Computed values

InGaZnO4 [#10], N_O–Li_Zn center, modeled as an ordered alloy / r2SCAN / energy of the lowest-lying structure found with net charge -2 and pair distance 3.79 Å, referenced to the closest pair: -0.40 eV / energy of the lowest-lying structure found with net charge -2 and pair distance 3.85 Å, referenced to the closest pair: -0.41 eV / energy of the lowest-lying structure found with net charge -2 and pair distance 4.04 Å, referenced to the closest pair: -0.33 eV / energy of the lowest-lying structure found with net charge -2 and pair distance 5.02 Å, referenced to the closest pair: -0.44 eV
Sc5TiCo6 [#65] / r2SCAN / Drude plasma energy ħΩ_p: 4.34 eV / Fermi velocity vF (rms): 5.54 ×10⁵ m/s / ρ0 × λ: 15.1 ×10⁻¹⁶ Ω m² / lowest plasma frequency ωp: 4.12 eV / largest principal value of ωp: 4.55 eV / electrical resistivity times electron mean free path (ρ·λ) for transport along the best axis: 13.7 ×10⁻¹⁶ Ω m²
Mn2Am3Sb3O14 [#166] / r2SCAN+U / EFG Vzz (Sb): -14.1 ×10²¹ V/m² / asymmetry parameter of the electric field gradient at Sb: 0.13 / magnitude of e²qQ/h at the Sb site: 186 MHz / frequency of the uppermost Sb NQR line: 55.5 MHz
HgZn2S3 [#146], point defect As_S (site 2 of 4), site fraction 1/24 / r2SCAN / a: 6.788 Å / c: 19.50 Å / ⟨d⟩ from the doped site to its 4 NNs: 2.435 Å / volumetric strain based on volume per atom: 0.346 %